First-principles data

Q: What does DFT (r2SCAN) give for AuVS₂ (R3̄m, no. 166)?
A: The energy above hull (E_hull) is 19 meV/atom, the cohesive energy Ec is 4.32 eV/atom, the density of states at the Fermi energy is 0.15 per eV per atom, the unrenormalised electronic heat capacity coefficient is 1.44 mJ/(mol K²), the ρ is 6.84 g/cm^3 and the heat of formation with spin-orbit effects included is -0.807 eV/atom.

Task: estimate the r²SCAN+rVV10 result for CdIn₂GeAs₄ (I4̄2m, no. 121).
Answer: constant-volume heat capacity at 50 K 71.2 J/(mol K), constant-volume heat capacity at 100 K 132.8 J/(mol K), constant-volume heat capacity at 200 K 176.8 J/(mol K), constant-volume heat capacity at 298 K 188.8 J/(mol K), constant-volume heat capacity at 600 K 196.8 J/(mol K) and constant-volume heat capacity at 1000 K 198.4 J/(mol K)